{"formula": "rhombohedral RuTiCN", "sg": "R3̄m, rhombohedral", "xc": "r2SCAN meta-GGA", "ρ [g/cm3]": 7.178, "mean nearest-neighbour (NN) spacing [Å]": 2.081, "a-axis length [Å]": 3.128, "unit-cell edge length c [Å]": 28.66, "mean distance d_avg of the 6 nearest atoms from the Ru site [Å]": 2.203}
{"formula": "orthorhombic Sn₄Ir₄MgLi", "sg": "Pmm2, orthorhombic", "case": "superlattice period 1 + 1", "xc": "r2SCAN meta-GGA", "ρ [g/cm3]": 11.45, "mean nearest-neighbour (NN) spacing [Å]": 2.674, "a-axis length [Å]": 4.339, "b-axis length [Å]": 4.419, "unit-cell edge length c [Å]": 9.644, "Mg–neighbour distance averaged over the 12 closest atoms [Å]": 2.940}
{"formula": "tetragonal Zr₃Si", "sg": "I4/mmm, tetragonal", "xc": "r2SCAN meta-GGA", "remark": "elastically unstable", "ρ [g/cm3]": 6.18}
{"formula": "CaPdIn2", "sg": "Cmcm", "xc": "r2SCAN meta-GGA", "ρ [g/cm3]": 6.87, "energy relative to competing phases [meV/atom]": -42, "crystal binding energy relative to isolated atoms [eV per atom]": 3.46, "DOS(E_F) [per eV per atom]": 0.39}
{"formula": "rhombohedral In₂Au", "sg": "R3̄m, rhombohedral", "xc": "DFT (PBEsol)", "ρ [g/cm3]": 10.06, "mean nearest-neighbour (NN) spacing [Å]": 2.823, "a-axis length [Å]": 3.592, "unit-cell edge length c [Å]": 18.90, "mean distance d_avg of the 12 nearest atoms from the Au site [Å]": 3.208, "measured": "In2Au (Fm-3m): density = 10.3 g/cm³"}
{"formula": "tetragonal MgBa₂O₂F₂", "sg": "I4/mmm, tetragonal", "xc": "r2SCAN meta-GGA", "ρ [g/cm3]": 5.41, "energy relative to competing phases [meV/atom]": 38, "crystal binding energy relative to isolated atoms [eV per atom]": 5.28}
{"formula": "Li2AuGa", "sg": "F-43m", "xc": "r2SCAN meta-GGA", "ρ [g/cm3]": 7.93, "energy relative to competing phases [meV/atom]": -27, "crystal binding energy relative to isolated atoms [eV per atom]": 2.88, "DOS(E_F) [per eV per atom]": 0.28}
{"formula": "tetragonal TiCa₂O₄", "sg": "I4/mmm, tetragonal", "xc": "r2SCAN meta-GGA", "ρ [g/cm3]": 3.51, "energy relative to competing phases [meV/atom]": 732, "crystal binding energy relative to isolated atoms [eV per atom]": 5.54, "DOS(E_F) [per eV per atom]": 0.40}
{"formula": "triclinic ZrZnCu₂SSe₃", "sg": "P1, triclinic", "xc": "r2SCAN meta-GGA", "ρ [g/cm3]": 5.159, "mean nearest-neighbour (NN) spacing [Å]": 2.362, "a-axis length [Å]": 5.565, "b-axis length [Å]": 5.643, "unit-cell edge length c [Å]": 6.894, "mean distance d_avg of the 4 nearest atoms from the Zr site [Å]": 2.529}
{"formula": "a-In₀.₄₃Ga₀.₄Zn₀.₁₇O₁.₄₁₅", "xc": "r2SCAN+rVV10", "remark": "a learned potential made the glass", "mass density [g/cm3]": 6.05}
{"formula": "monoclinic CrLaBa₂O₆", "sg": "C2/m, monoclinic", "xc": "r2SCAN+U", "ρ [g/cm3]": 6.21}
{"formula": "monoclinic ZnSr₂I₆", "sg": "C2/m, monoclinic", "xc": "r2SCAN meta-GGA", "ρ [g/cm3]": 4.02, "energy relative to competing phases [meV/atom]": 15, "crystal binding energy relative to isolated atoms [eV per atom]": 2.93}
{"formula": "trigonal NbLi₂N₂F", "sg": "P3̄m1, trigonal", "xc": "r2SCAN meta-GGA", "ρ [g/cm3]": 4.31, "energy relative to competing phases [meV/atom]": 52, "crystal binding energy relative to isolated atoms [eV per atom]": 5.11}
{"formula": "hexagonal Zr₂N₂Te", "sg": "P6₃/mmc, hexagonal", "xc": "HSE06 hybrid DFT", "ρ [g/cm3]": 6.81, "energy relative to competing phases [meV/atom]": -65}
{"formula": "amorphous Ti55Hf45 oxide", "xc": "r2SCAN+rVV10", "remark": "a learned potential made the glass", "mass density [g/cm3]": 6.70}
{"formula": "BaCa2Al2Si2", "sg": "Immm", "xc": "r2SCAN meta-GGA", "ρ [g/cm3]": 2.89, "energy relative to competing phases [meV/atom]": 17, "crystal binding energy relative to isolated atoms [eV per atom]": 3.72, "DOS(E_F) [per eV per atom]": 0.29}
{"formula": "tetragonal CuNiHf₄", "sg": "P4/mmm, tetragonal", "xc": "r2SCAN meta-GGA", "ρ [g/cm3]": 12.77, "mean nearest-neighbour (NN) spacing [Å]": 2.796, "a-axis length [Å]": 3.167, "unit-cell edge length c [Å]": 10.84, "mean distance d_avg of the 8 nearest atoms from the Ni site [Å]": 2.759}
{"formula": "monoclinic ordered Na₀.₅Li₁.₅SrSe₂", "sg": "Cm, monoclinic", "xc": "r2SCAN meta-GGA", "ρ [g/cm3]": 3.627, "mean nearest-neighbour (NN) spacing [Å]": 2.745, "a-axis length [Å]": 16.41, "b-axis length [Å]": 4.409, "unit-cell edge length c [Å]": 7.652, "cell angle beta (conventional cell) [°]": 117.8}
{"formula": "amorphous K₂O-doped SiO₂ (7 mol% K₂O)", "xc": "r2SCAN+rVV10", "remark": "a learned potential made the glass", "mass density [g/cm3]": 2.20}
{"formula": "orthorhombic Y₂GeTaN₅", "sg": "Cmc2₁, orthorhombic", "xc": "r2SCAN meta-GGA", "ρ [g/cm3]": 7.66}
{"formula": "a-La₂O₃-Ta₂O₅-ZrO₂ (14.8 mol% ZrO₂ and 13 mol% Ta₂O₅, balance La₂O₃)", "xc": "r2SCAN+rVV10", "remark": "a learned potential made the glass", "mass density [g/cm3]": 6.46}
{"formula": "tetragonal Zn₅MgBaP₂", "sg": "P4/mmm, tetragonal", "xc": "DFT (PBEsol)", "ρ [g/cm3]": 5.545, "mean nearest-neighbour (NN) spacing [Å]": 2.619, "a-axis length [Å]": 3.892, "unit-cell edge length c [Å]": 10.88, "mean distance between the Zn site and its first-shell neighbors [Å]": 2.765}
{"formula": "MoSi2-type FeAl2", "sg": "I4/mmm", "case": "no spin", "xc": "r2SCAN meta-GGA", "ρ [g/cm3]": 4.88, "crystal binding energy relative to isolated atoms [eV per atom]": 4.20}
{"formula": "trigonal Ir₂LaO₆", "sg": "P3̄1m, trigonal", "xc": "r2SCAN meta-GGA", "ρ [g/cm3]": 8.38, "energy relative to competing phases [meV/atom]": 56, "crystal binding energy relative to isolated atoms [eV per atom]": 5.57}
{"formula": "orthorhombic BiAg₂O₃", "sg": "Pnna, orthorhombic", "xc": "r2SCAN meta-GGA", "ρ [g/cm3]": 8.57}
{"formula": "LiBiO2", "sg": "Ibam", "xc": "r2SCAN+rVV10", "ρ [g/cm3]": 7.35}
{"formula": "MnAlOsO6", "sg": "P-421m", "xc": "r2SCAN meta-GGA", "ρ [g/cm3]": 7.02, "energy relative to competing phases [meV/atom]": 13, "crystal binding energy relative to isolated atoms [eV per atom]": 5.56}
{"formula": "VTaS4", "sg": "P21212", "xc": "r2SCAN meta-GGA", "ρ [g/cm3]": 5.461, "mean nearest-neighbour (NN) spacing [Å]": 2.310}
{"formula": "a-HfO₂-TiO₂-ZnO (27 mol% TiO₂ and 6 mol% ZnO, balance HfO₂)", "xc": "r2SCAN+rVV10", "remark": "a learned potential made the glass", "mass density [g/cm3]": 7.81}
{"formula": "rhombohedral V₂MgCaO₄", "sg": "R3̄m, rhombohedral", "xc": "r2SCAN+U", "ρ [g/cm3]": 4.49, "energy relative to competing phases [meV/atom]": 53}
{"formula": "rhombohedral ordered Ga₀.₅Al₁.₅O₃", "sg": "R3, rhombohedral", "xc": "r2SCAN meta-GGA", "ρ [g/cm3]": 4.67, "energy relative to competing phases [meV/atom]": 10, "crystal binding energy relative to isolated atoms [eV per atom]": 6.05}
{"formula": "a-Al₀.₅₇Si₀.₃₇La₀.₀₆O₀.₉N₀.₅₃", "xc": "a learned potential", "mass density [g/cm3]": 3.186, "total atom concentration [atoms/nm³]": 83.286, "mean cation co-ordination number": 4.353}